First-principles data

Q: What does PBEsol+DMFT give for NiCo2Sn2 [Pmma, no. 51]?
A: The electronic heat capacity coefficient γ is 18.915 mJ/(mol K²).

Task: estimate the PBEsol+DMFT result for TiTaAl2 [Cmmm, no. 65].
Answer: electronic heat capacity coefficient γ 7.552 mJ/(mol K²)

Q: What does PBEsol+DMFT give for a TaV2N(010) slab [C2/m, no. 12] (8.7 Å thick)?
A: The electronic heat capacity coefficient γ is 7.944 mJ/(mol K²).

Task: estimate the PBEsol+DMFT result for a (0001)-oriented film of MoRu2 (thickness of about 13 Å, with substitution of the outermost Ru by Ni).
Answer: electronic heat capacity coefficient γ 7.422 mJ/(mol K²)